Simulation summary

Calculations on melt-quenched amorphous Ge₂₅As₁₄Se₆₁ (at.%) with r2SCAN+rVV10 (remark: a learned potential made the glass) yield a c_v (harmonic, 500 K) of 0.318 J/(g K) and a c_v (harmonic, 600 K) of 0.320 J/(g K).
With DFT (r2SCAN), we obtain for As1 Cr1 Ni1 (Pnma) a Ni quadrupolar coupling constant C_Q (absolute value) of 2.98 MHz, a highest pure quadrupole resonance frequency of nickel of 1.57 MHz, an EFG V_zz (As) of 2.16 ×10²¹ V/m², an arsenic electric field gradient (EFG) asymmetry parameter of 0.51, an As quadrupolar coupling constant C_Q (absolute value) of 16.2 MHz and a highest pure quadrupole resonance frequency of arsenic of 8.45 MHz.
Calculations on LaCu3Rh4O12 (Im-3) with r2SCAN+U yield an interband ε_2 at 3 eV of 8.2 and an interband ε_2 at 5 eV of 5.9.
With DFT (r2SCAN), we obtain for normal spinel magnesium orthostannate (Fd-3m) an elastic constant C11 of 214 GPa, an elastic constant C12 of 130 GPa and an elastic constant C44 of 106 GPa.
With DFT (r2SCAN), we obtain for La1 O6 Pt1 Sr2 (Fm-3m) a net magnetic moment μ of 0.10 μ_B/atom.
With DFT (r2SCAN), we obtain for S4 Ti2 V1 (C2/m) a n(Ti 3d) per atom summed over filled states of 2.8, a Ti 3d-band center vs. E_F (occupied states) of -3.00 eV, a n(V 3d) per atom summed over filled states of 3.8, a V 3d-band center vs. E_F (occupied states) of -2.07 eV, a n(S 3p) per atom summed over filled states of 4.7 and a S 3p-band center vs. E_F (occupied states) of -4.34 eV.
Calculations on Li2GaAlSe4 (I-4) with DFT (r2SCAN) yield a Li-projected mean phonon frequency of 318 cm^-1, a Ga-projected mean phonon frequency of 178 cm^-1, an Al-projected mean phonon frequency of 316 cm^-1 and a Se-projected mean phonon frequency of 142 cm^-1.
With DFT (r2SCAN), we obtain for Cd5(AsO4)3Cl (P63/m) an elastic constant C11 of 128 GPa, an elastic constant C12 of 61.6 GPa, an elastic constant C13 of 78.1 GPa, an elastic constant C33 of 184 GPa and an elastic constant C44 of 26.1 GPa.
Calculations on cation-ordered rock-salt Li₃NbO₄(110) with a tetragonal Nb₅Se₄(110) overlayer with r2SCAN+rVV10 yield a shortest distance across the interface of 2.22 angstrom and a potential step due to the interface dipole of 0.599 eV.
Calculations on Ca3 Ga2 O12 Si1 Sn2 (I4₁/acd) with r2SCAN with spin–orbit coupling yield a spin splitting ΔE_VB of 0.00 meV, a k-linear spin-splitting coefficient of the valence band of 0.00 eV Å, a CB spin splitting of 0.00 meV and a conduction-band spin-splitting coefficient α of 0.00 eV Å.
With DFT (r2SCAN), we obtain for ScNiPt2 (I4/mmm) a mean Bader basin volume V_Bader of Sc of 9.2 Å^3, a mean Bader basin volume V_Bader of Ni of 12.1 Å^3 and a mean Bader basin volume V_Bader of Pt of 19.4 Å^3.
Calculations on P-62m CaAgP(10-10) on P63/mmc GaS(0001) with r2SCAN+rVV10 yield a work of interfacial separation of 0.429 J/m2 and a shortest distance across the interface of 2.59 angstrom.